At the PBE+U level, Fe2AgNaO3 (P212121, No. 19) shows a volume of the unit cell (28 atoms) of 382.5 Å³ and a volume per atom of 13.66 Å³.
According to r2SCAN meta-GGA, YTi2Co3 (P4/mmm) has a volume of the conventional unit cell of 87.19 Å³ and a number of formula units Z of 1.
At the optB88-vdW level, silicon carbide (P-4m2, No. 115) shows a unit cell volume of 88.49 Å³ and a number of formula units Z of 4.
At the r2SCAN+rVV10 level, PtIrY2Sr (Pmmn, No. 59) shows a volume of the conventional unit cell of 550.0 Å³, a number of formula units Z of 4 and a volume per atom of 27.50 Å³.
At the DFT (PBE) level, Be(OH)2 (P212121) shows a unit cell volume (Z = 4) of 149.4 Å³.
At the r2SCAN meta-GGA level, Al7Cu5Zr (Imm2, No. 44) shows a conventional cell volume (Z = 2) of 367.4 Å³ and a volume per atom of 14.13 Å³.
At the r2SCAN+rVV10 level, CrCu2S4 (I-42m, No. 121) shows a cell volume (Z = 2) of 270.7 Å³.
At the DFT (PBEsol) level, CuCdCeO4 (I4mm, No. 107) shows a unit-cell volume (Z = 2) of 172.8 Å³.
At the r2SCAN meta-GGA level, Nb2ScB6 (P6/mmm, No. 191) shows a volume of the unit cell (9 atoms) of 84.20 Å³ and a volume per atom of 9.355 Å³.
At the r2SCAN meta-GGA level, Mo3MgS4 (P1, No. 1) shows a unit cell volume of 289.0 Å³, a number of formula units Z of 2 and a volume per atom of 18.06 Å³.
According to SevenNet-0 (machine-learned potential), La2Ti2HfZrPt4 (C222) (remark: doubtful: it relaxed to a cell whose proportions differ from the given one's by over 8%) has a conventional cell volume of 452.7 Å³ and a number of formula units Z of 2.
At the PET-OMATPES (a learned potential that was trained on r2SCAN), at its own relaxed structure and not DFT's level, ScCl3 (R-3) shows a unit cell volume (hexagonal axes, Z = 6) of 662.2 Å³.
At the DFT (PBEsol) level, NiMn5Pd2Pt4Fe4 (P2/m, No. 10) (remark: not the ground state) shows a cell volume V (Z = 1) of 211.6 Å³.
At the DFT-LDA level, ScYP2O8 (I-4m2, No. 119) shows a volume of the unit cell of 260.2 Å³, a number of formula units Z of 2 and a volume per atom of 10.84 Å³.
According to DFT (PBE), rock-salt strontium selenide (Fm-3m, No. 225) has a unit cell volume (8 atoms) of 250.1 Å³.
At the SevenNet-l3i5+D3(BJ) (machine-learned potential) level, thortveitite-type indium disilicate shows a volume of the unit cell of 268.6 Å³ and a number of atoms in the cell of 22.
At the DFT (PBE) level, rutile niobium dioxide shows a volume of the unit cell (6 atoms) of 71.90 Å³.
According to r2SCAN+rVV10, CdHg2O2 (C2/m, No. 12) has a cell volume (Z = 2) of 164.6 Å³.
According to RPBE, GaY2N3 (P3m1) has a conventional cell volume of 100.0 Å³ and a number of formula units Z of 1.
According to DFT (PBEsol), rhombohedral nickel(II) selenide has a unit cell volume (hexagonal axes) of 275.9 Å³ and a number of atoms in the cell of 18.
At the r2SCAN meta-GGA level, FeTi3 (Cmcm, No. 63) shows a unit cell volume (16 atoms) of 250.2 Å³ and a volume per atom of 15.64 Å³.
According to DFT (PBEsol), CdZnCa2Ba2S6 (Amm2, No. 38) has a cell volume of 583.1 Å³ and a number of formula units Z of 2.
According to r2SCAN+rVV10, Hf2CoTe2 (P63/mmc, No. 194) has a unit cell volume of 243.2 Å³, a number of formula units Z of 2 and a volume per atom of 24.32 Å³.
At the DFT (PBEsol) level, triiron aluminide (Immm, No. 71) shows a unit-cell volume (8 atoms) of 90.71 Å³.
According to r2SCAN+rVV10, ZrPtS4 (P-3m1, No. 164) has a unit cell volume (6 atoms) of 124.3 Å³.
According to WC, LAO (P3m1, No. 156) (remark: doubtful: it relaxed to a cell whose proportions differ from the given one's by over 8%) has a unit cell volume (5 atoms) of 64.45 Å³.
At the r2SCAN meta-GGA level, Sc6Nb2C7H (Fm-3m, No. 225) shows a unit-cell volume (Z = 4) of 771.2 Å³.
According to r2SCAN meta-GGA, Al3In2P3As2 (Cm, No. 8) has a conventional cell volume of 467.7 Å³ and a number of formula units Z of 2.
At the r2SCAN meta-GGA level, Sc2TaNbSe8 (C2) shows a volume of the unit cell of 556.7 Å³, a number of formula units Z of 2 and a volume per atom of 23.20 Å³.
At the PET-OMAD-S (machine-learned potential) level, HfTiZnIn (P4mm) shows a unit cell volume (4 atoms) of 71.56 Å³ and a volume per atom of 17.89 Å³.
At the HSE12s level, MoRu3Si2 (P4/mmm) shows a cell volume of 76.31 Å³ and a number of atoms in the cell of 6.
According to r2SCAN meta-GGA, ZrMoSi (Pnma) has a conventional cell volume of 202.3 Å³ and a number of atoms in the cell of 12.